Computed values

At the r²SCAN level, MnCoB3 (Cmcm, orthorhombic) shows a max. atomic moment of 2.59 μB, a Js of 0.00 T, a Fermi-level spin polarization magnitude of 0.00 % and an energetic preference for ferromagnetism over the lowest-lying alternative ordering of -94 meV per magnetic atom.